DFT results

Calculations on PbBiTe4 (P-3m1) with r²SCAN+rVV10 yield a net moment of 0.0 μB/atom. With r²SCAN+rVV10, we obtain for Tl2AgTaS4 (#70) a net moment of 0.0 μB/atom. Calculations on Ba2MgP2 (#36) with HSE yield a net moment of 0.0 μB/atom. With r²SCAN, we obtain for NaLa2Zn5Br2 (R-3m) a net moment of 0.0 μB/atom. With r²SCAN+D4, we obtain for Hg4(OH)Cl3 (Pm) a net moment of 0.0 μB/atom. With r²SCAN+rVV10, we obtain for Cs3ZnCl5 (#17) a net moment of 0.0 μB/atom. Calculations on CuScTe2 (#12) with HSE06+D3 yield a net moment of 0.0 μB/atom. With r²SCAN, we obtain for Sr2Mg(BO3)2 (#12) a net moment of 0.0 μB/atom. With r²SCAN+rVV10, we obtain for SrAu2GeSe4 (#23) a net moment of 0.0 μB/atom. Calculations on CoNiAl2 (#123) (+4.5% shear deformation between [100] and [001]) with PW91 yield a net moment of 0.1 μB/atom. Calculations on CdAs2O6 (cadmium metaarsenate) (#12) with r²SCAN+rVV10 yield a net moment of 0.0 μB/atom. With r²SCAN, we obtain for Ta6BeGe (Pm-3) a net moment of 0.0 μB/atom. With r²SCAN+rVV10, we obtain for Sn2I3Br (P21/m) a net moment of 0.0 μB/atom. Calculations on LiTiF4 (#88) with r²SCAN+U yield a net moment of 0.2 μB/atom. Calculations on K2Li(SCN)3 (#33) with r²SCAN yield a net moment of 0.0 μB/atom. Calculations on PuSc2B2 (#187) with GGA-PBE yield a net moment of 0.0 μB/atom.